{"formula": "Mn₂C", "sg": "No. 58", "xc": "HISS", "remark": "doubtful", "conventional cell volume (Z = 2) [Å³]": 67.38}
{"formula": "AgInGa₂As₂S₂", "sg": "No. 26", "xc": "HSE06 hybrid DFT", "cell volume V (Z = 4) [Å³]": 762.9}
{"formula": "SrCa₇Mn₆Al₂O₂₀", "sg": "No. 1", "xc": "r2SCAN+U", "unit-cell volume (36 atoms) [Å³]": 436.0}
{"formula": "Ta₂VN₃", "sg": "No. 187", "xc": "DFT-LDA", "unit cell volume [Å³]": 58.64, "number of formula units Z": 1}
{"formula": "Ge₂SnTe₃S", "sg": "No. 8", "xc": "r2SCAN meta-GGA", "conventional cell volume (Z = 2) [Å³]": 408.6}
{"formula": "Tl8Cd3Zn9Te16", "sg": "P1", "xc": "r2SCAN meta-GGA", "volume of the unit cell [Å³]": 1094, "number of formula units Z": 1}
{"formula": "RbBiO2", "sg": "R-3m", "xc": "r2SCAN meta-GGA", "volume of the conventional unit cell (hexagonal axes) [Å³]": 223.0, "number of formula units Z": 3}
{"formula": "La₂AlO₂", "sg": "No. 139", "xc": "MACE-MPA-0 (machine-learned potential)", "unit cell volume [Å³]": 225.3, "number of atoms in the cell": 10, "volume per atom [Å³]": 22.53}
{"formula": "Rb₂Ni₃InF₁₂", "sg": "No. 166", "xc": "r2SCAN+U", "cell volume (hexagonal axes, 54 atoms) [Å³]": 823.0}
{"formula": "HfCr6P4", "sg": "P-6m2", "xc": "HSE06 hybrid DFT", "unit cell volume [Å³]": 132.2, "number of atoms in the cell": 11}
{"formula": "C₆H₈N₂O₃", "sg": "No. 15", "xc": "rVV10", "conventional cell volume [Å³]": 1348, "number of atoms in the cell": 152}
{"formula": "AgAuNiSb", "sg": "No. 156", "xc": "HSE06 hybrid DFT", "unit-cell volume [Å³]": 72.85, "number of atoms in the cell": 4}
{"formula": "barium orthotitanate", "sg": "No. 139", "xc": "DFT (PBE)", "volume of the conventional unit cell (14 atoms) [Å³]": 219.7, "volume per atom [Å³]": 15.69}
{"formula": "K₂NaYF₆ double perovskite", "xc": "revPBE", "unit cell volume [Å³]": 742.4, "number of formula units Z": 4}
{"formula": "MgZr3O", "sg": "Pm-3m", "xc": "r2SCAN+rVV10", "unit cell volume [Å³]": 90.88, "number of formula units Z": 1}
{"formula": "ZrAuAl", "sg": "F-43m", "xc": "OFR2", "unit cell volume (Z = 4) [Å³]": 244.9}
{"formula": "Sc₃Bi₂Te", "sg": "No. 194", "xc": "r2SCAN+rVV10", "conventional cell volume [Å³]": 316.0, "number of formula units Z": 2}
{"formula": "RbV₂O₅", "sg": "No. 59", "xc": "DFT (PBEsol)", "conventional cell volume [Å³]": 246.2, "number of atoms in the cell": 16}
{"formula": "Pb3SSeTe", "sg": "I4mm", "xc": "PET-OMat-S (machine-learned potential)", "unit cell volume [Å³]": 376.3, "number of formula units Z": 2, "volume per atom [Å³]": 31.36}
{"formula": "1T-palladium diselenide", "xc": "DFT-LDA", "conventional cell volume (3 atoms) [Å³]": 56.04, "volume per atom [Å³]": 18.68}
{"formula": "VTaGe₄", "sg": "No. 26", "xc": "SevenNet-0 (machine-learned potential)", "unit cell volume (Z = 2) [Å³]": 195.8, "volume per atom [Å³]": 16.32}
{"formula": "Ti₂CrH₂", "sg": "No. 139", "xc": "DFT (PBEsol)", "cell volume [Å³]": 96.28, "number of atoms in the cell": 10, "volume per atom [Å³]": 9.628}
{"formula": "SrRu₂B₂", "sg": "No. 139", "xc": "r2SCAN meta-GGA", "conventional cell volume [Å³]": 167.5, "number of formula units Z": 2}
{"formula": "YMo₂N₅", "sg": "No. 60", "xc": "r2SCAN meta-GGA", "unit-cell volume (32 atoms) [Å³]": 541.8, "volume per atom [Å³]": 16.93}
{"formula": "Ca₄GeP₄", "sg": "No. 137", "xc": "r2SCAN meta-GGA", "unit cell volume (18 atoms) [Å³]": 426.1}
{"formula": "Ca₃MgSe₄", "sg": "No. 221", "xc": "r2SCANh", "volume of the conventional unit cell [Å³]": 199.1, "number of formula units Z": 1, "volume per atom [Å³]": 24.89}
{"formula": "Cd₃Mn₃Se₄Te₂", "sg": "No. 156", "xc": "DFT (PBEsol)", "remark": "not the ground state", "cell volume V (Z = 1) [Å³]": 338.1}
{"formula": "Rh₂₁CoPt₂", "sg": "No. 71", "xc": "SevenNet-l3i5 (machine-learned potential)", "volume of the unit cell (48 atoms) [Å³]": 683.2}
{"formula": "Mn(OH)Br", "sg": "No. 186", "xc": "r2SCAN+rVV10", "cell volume (8 atoms) [Å³]": 115.4}
{"formula": "Zr₂TaS₅Te", "sg": "No. 8", "xc": "r2SCAN+D3(BJ)", "unit cell volume (18 atoms) [Å³]": 418.4}
{"formula": "BaSrCdB2O6", "sg": "Cm", "xc": "DFT (PBEsol)", "conventional cell volume [Å³]": 281.9, "number of atoms in the cell": 22, "volume per atom [Å³]": 12.82}
{"formula": "Ru₂CuAl₆", "sg": "No. 12", "xc": "DFT (PBEsol)", "cell volume V [Å³]": 249.3, "number of formula units Z": 2}